DFT results

Q: What does r2SCAN meta-GGA give for MgZnWN3 [Cc] (remark: the magnetic order is undecided)?
A: The total magnetic moment is 0.45 μB/formula unit.

Task: estimate the DFT (PBEsol) result for TiMnGaC [P63mc] (remark: doubtful; another spin order may be lower).
Answer: total magnetic moment 0.65 μB/formula unit

Q: What does r2SCAN+rVV10 give for Cu₂HgSe₂SnTe₂ [C2, monoclinic]?
A: The total magnetic moment is 0.00 μB/formula unit.

Task: estimate the PBE0 result for Mg8Sc15CrO32 [R-3m] (remark: the magnetic order is undecided).
Answer: total magnetic moment 3.00 μB/formula unit